DFT results

tetragonal Ga₂AsSb (P4̄m2)
functional: PBE
unit cell volume: 87.03 Å³
number of formula units Z: 1
volume per atom: 21.76 Å³

RbO4Cl (I-42m)
functional: LDA
unit cell volume (Z = 2): 208.8 Å³
volume per atom: 17.40 Å³

tetragonal TaWMo₃ (I4mm)
functional: HSE06
unit cell volume: 159.3 Å³
number of formula units Z: 2

orthorhombic NbO₂I (Pnma)
functional: r²SCAN+rVV10
unit cell volume (Z = 4): 308.8 Å³
volume per atom: 19.30 Å³

orthorhombic GaIn₃PAs₃ (Pmm2)
functional: MS2
unit cell volume: 208.8 Å³
number of formula units Z: 1

triclinic Zn₂HgTe₃ (P1)
functional: SevenNet-l3i5+D3(BJ) (machine-learned potential)
unit cell volume (12 atoms): 326.0 Å³

rhombohedral PbCdSe₂ (R3̄m)
functional: PBE
unit cell volume (hexagonal axes, 12 atoms): 320.0 Å³

NbCo2Al (P4/mmm)
functional: r2SCAN
unit cell volume (Z = 1): 50.31 Å³

monoclinic Li₂CdPbO₄ (P2/m)
functional: PBEsol
remark: doubtful: it relaxed to a cell whose proportions differ from the given one's by over 8%
unit cell volume: 92.63 Å³
number of formula units Z: 1

hexagonal BaRh₆P₄ (P6̄m2)
functional: r2SCAN
unit cell volume: 163.1 Å³
number of formula units Z: 1

tetragonal CaCuAgGe₂ (I4̄m2)
functional: r2SCAN
unit cell volume (Z = 2): 188.6 Å³

Cs3SbS3 (R3c)
functional: r2SCAN
unit cell volume (hexagonal axes, Z = 6): 1670 Å³
volume per atom: 39.76 Å³

Sr2Zn5Al (Cmcm)
functional: r2SCAN
unit cell volume: 701.1 Å³
number of atoms in the cell: 32

orthorhombic Sc₅ZrRu₆ (Immm)
functional: r2SCAN
unit cell volume (Z = 2): 394.3 Å³
volume per atom: 16.43 Å³

tetragonal CaMgS₂ (P4/mmm)
functional: PBEsol
unit cell volume: 80.56 Å³
number of atoms in the cell: 4

tetragonal ScYAl₂N₄ (P4mm)
functional: PBEsol
unit cell volume (8 atoms): 87.18 Å³

tetragonal Sc₃Se₄ (I4/mmm)
functional: r2SCAN
unit cell volume (14 atoms): 315.6 Å³
volume per atom: 22.54 Å³

NaBiSn2O6 (P4/mmm)
functional: PBEsol
unit cell volume (10 atoms): 131.4 Å³

cubic CaLaPd₂ (Fm3̄m)
functional: r2SCAN
unit cell volume (Z = 4): 371.7 Å³
volume per atom: 23.23 Å³

Zn(N3)2 (C2)
functional: HSE06
unit cell volume: 421.4 Å³
number of formula units Z: 4
volume per atom: 15.05 Å³

NiAs-type MoN (P63/mmc)
functional: PET-OMAD-S (machine-learned potential)
unit cell volume: 39.11 Å³
number of atoms in the cell: 4

tetragonal Ga₂AlPBi₂ (I4̄m2)
functional: OFR2
unit cell volume: 327.1 Å³
number of formula units Z: 2
volume per atom: 27.26 Å³

AgAl2In3Se8 (P-4)
functional: WC
unit cell volume (14 atoms): 368.2 Å³

rhombohedral Ti₃NiTe₆ (R3̄)
functional: PBEsol
unit cell volume (hexagonal axes): 680.3 Å³
number of atoms in the cell: 30